formula, space group, theory, conventional cell volume (Z = 4) [Å³]
Al2GeO, I-42d, DFT-r2SCAN, 251.7